First-principles data

With PET-OMat-S (machine-learned potential), we obtain for La2Pd4AgGa3 [P-4m2] (remark: doubtful: it relaxed to a cell whose proportions differ from the given one's by over 8%) a volume per atom of 20 Å3/atom.